We ran r2SCAN meta-GGA on tantalum niobium nitride (Ta₅NbN₆) (space group No. 174) and found that its cell volume V is 136.6 Å³, its number of atoms in the cell is 12 and its volume per atom is 11.38 Å³.

We ran DFT (PBEsol) on Ba₂Cs₂PAs (space group No. 99) and found that its volume of the unit cell is 254.7 Å³ and its number of formula units Z is 1.

When the Rh-Pd-Hg-Ga compound Rh₆PdHg₃Ga₆ (space group No. 123) is calculated with r2SCAN meta-GGA, the cell volume (16 atoms) is 247.7 Å³.

We ran PET-MAD-S 1.6 (machine-learned potential) on rubidium sodium selenide (Rb₅NaSe₃) (space group No. 189) and found that its volume of the conventional unit cell (9 atoms) is 365.9 Å³.